First-principles data

We ran VASP (PBE, half hole) on the Si–Si(O)(O) dimer bearing HS– (left) and –CH3 (right) groups and subjected to −0.5% strain and found that its Si 2p binding energy shift of the right atom is 2.31 eV.